Within r2SCAN, TaFe5Pt6 (space group Cmmm) is found to have a convex hull distance ΔE_hull of 10 meV per atom, a cohesive energy (E_coh) of 5.88 eV atom⁻¹, an electronic DOS g(EF) of 0.53 per eV per atom, a γ_band of 14.9 mJ/(mol K²), a D_calc of 15.84 g/cm3 and a SOC-corrected formation energy of -0.418 eV atom⁻¹.
Within PBEsol+DMFT, ZrNiAuSi2 (space group I-4m2) is found to have a Sommerfeld coefficient γ of 4.345 mJ/(mol K²).
Within r2SCAN, La5Ge2C2 (space group Pbam) is found to have a lattice vibrational entropy at 50 K of 51.3 J/(mol K), a lattice vibrational entropy at 100 K of 136.8 J/(mol K), a lattice vibrational entropy at 200 K of 256.5 J/(mol K), a lattice vibrational entropy at 298 K of 335.7 J/(mol K), a lattice vibrational entropy at 600 K of 483.3 J/(mol K) and a lattice vibrational entropy at 1000 K of 594.9 J/(mol K).
Within r2SCAN, Cu2GaF6 (space group Pnnm) is found to have a lattice vibrational entropy at 50 K of 23.4 J/(mol K), a lattice vibrational entropy at 100 K of 73.8 J/(mol K), a lattice vibrational entropy at 200 K of 168.3 J/(mol K), a lattice vibrational entropy at 298 K of 241.2 J/(mol K), a lattice vibrational entropy at 600 K of 386.1 J/(mol K) and a lattice vibrational entropy at 1000 K of 497.7 J/(mol K).
Within r2SCAN, Nb3SiS6 (space group P6322) is found to have a convex hull distance ΔE_hull of 92 meV per atom, a cohesive energy (E_coh) of 5.25 eV atom⁻¹, an electronic DOS g(EF) of 0.27 per eV per atom, a γ_band of 6.4 mJ/(mol K²) and a D_calc of 4.55 g/cm3.
Within PBEsol+DMFT, CoPt2Ni8 (space group C2/m) (biaxially strained by -0.5% in the (010) plane) is found to have a Sommerfeld coefficient γ of 208.1 mJ/(mol K²).
Within r2SCAN, quasi-harmonic to first order, at constant pressure, with the electrons' part, if any, CaGa4As4 (space group P-3m1) is found to have a Cp(300 K) from r2SCAN of 213.3 J/(mol K).
MnB4 (space group Immm) (biaxially strained by +1% in the (001) plane) was studied in PBEsol+DMFT, where its Sommerfeld coefficient γ equals 10.725 mJ/(mol K²).